DFT results

Crystal	Space group	Method	Result
Ti3Mg	P-6m2	DFT (r2SCAN)	unscreened Drude ħω_p 2.75 eV; lowest plasmon energy 9.91 eV; −Re(ε)/Im(ε) at a wavelength of 633 nm 0.23; α_s (opaque sample) 39 %; daylight transmittance of a 10 nm film 26 %; ⟨ε_2^inter⟩ (800–2500 nm) 47
Au9Cu2Pd	P4/mmm	DFT (r2SCAN)	unscreened Drude ħω_p 7.54 eV; lowest of the three principal unscreened plasma energies 7.46 eV; −Re(ε)/Im(ε) at a wavelength of 633 nm 0.98; α_s (opaque sample) 26 %; daylight transmittance of a 10 nm film 41 %; spectral extent of optical hyperbolicity 0.00 eV
Y5ScPd6	Immm	DFT (r2SCAN)	unscreened Drude ħω_p 5.89 eV; lowest of the three principal unscreened plasma energies 5.55 eV; lowest plasmon energy 11.13 eV; −Re(ε)/Im(ε) at a wavelength of 633 nm 0.80; α_s (opaque sample) 39 %; daylight transmittance of a 10 nm film 50 %
In5Pd2Hf4	P2/m	DFT (r2SCAN)	unscreened Drude ħω_p 3.07 eV; lowest of the three principal unscreened plasma energies 2.44 eV; lowest plasmon energy 13.54 eV; α_s (opaque sample) 42 %; daylight transmittance of a 10 nm film 21 %; spectral extent of optical hyperbolicity 0.00 eV